Simulation summary

* Na3PS4 [I-43m]: r2SCAN (remark: has imaginary modes) most imaginary phonon frequency -54 cm-1, highest phonon frequency 558 cm-1, highest longitudinal phonon frequency at gamma 557 cm-1
* scandium yttrium gallium nitride (Sc$_{3}$Y$_{2}$Ga$_{2}$N$_{7}$) [R3m, #160], P = 12 GPa: CHGNet 0.3.0+D3(BJ) (machine-learned potential) volume 11 Å³ per atom
* MgPt3O6 [Cmmm], holes: r²SCAN with spin–orbit coupling (remark: The undoped crystal's own electrons and holes change the coefficient by 10 μV/K or more up to 10¹⁹ per cm³ at 600 K and up to 10²⁰ at 900 K, and the second set's often at heavier doping and lower temperature too. Those values hang on the gap, and on giving electrons and holes the same relaxation time. r2SCAN usually makes a gap too narrow. HSE06 gives these bands a gap of 1.21 eV) highest power factor over relaxation time (300 K) 40 ×10¹⁰ W/(m K² s), highest power factor over relaxation time (600 K) 57 ×10¹⁰ W/(m K² s), highest power factor over relaxation time (900 K) 67 ×10¹⁰ W/(m K² s)
* Au2TeSe [Cm]: r²SCAN+rVV10 elastic constant (C44) 23.2 GPa, elastic constant (C55) 19.4 GPa, elastic constant (C66) 3.1 GPa, elastic constant (C15) -18.1 GPa, elastic constant (C25) 9.9 GPa, elastic constant (C35) -3.5 GPa
* Rb6Au3BrCl2 [C2/m]: r²SCAN+rVV10 mean Bader basin volume (Rb) 29.1 Å³, mean Bader basin volume (Au) 51.4 Å³, mean Bader basin volume (Br) 47.2 Å³, mean Bader basin volume (Cl) 40.9 Å³
* holmium titanium silicide (HoTiSi) [P4/nmm, #129]: r2SCAN vibrational free energy (50 K) 36 meV/atom, vibrational free energy (100 K) 33 meV/atom, vibrational free energy (200 K) 16 meV/atom, vibrational free energy (298 K) -11 meV/atom, vibrational free energy (600 K) -135 meV/atom, vibrational free energy (1000 K) -359 meV/atom
* cesium ytterbium gallium sulfide (CsYbGaS$_{3}$) [Cmcm, #63]: r²SCAN+rVV10 magnetisation 0.011 T, spin polarisation at Fermi level -78 %
* vanadium indium carbide (V$_{4}$InC$_{3}$) [P6$_{3}$/mmc, #194]: r2SCAN interband ε2 (3 eV) 18, interband ε2 (5 eV) 14
* LiGa$_{2}$ intermetallic [Cmmm, #65], (311) surface plane: r2SCAN surface energy 0.5 J/m²
* silver tungsten chloride (AgWCl$_{6}$) [P$\bar{1}$, #2]: r²SCAN+U+rVV10 nearest neighbours (W–Cl) 2.33 Å, nearest neighbours (Ag–Cl) 2.65 Å
* potassium sodium tungsten oxide (KNa$_{3}$WO$_{5}$) [C2/m, #12]: r2SCAN electron Frohlich coupling 9.49, hole Frohlich coupling 12.1, mean longitudinal polar phonon 48 meV
* ordered Sc$_{0.375}$In$_{0.375}$Al$_{0.25}$N [P2/m, #10], -2% strain applied along the [010] axis: r2SCAN lowest optical phonon at the zone centre (negative if imaginary) 88.38 cm⁻¹, mean electronic relative permittivity 7.505, long-wavelength refractive index (mean over directions) 2.740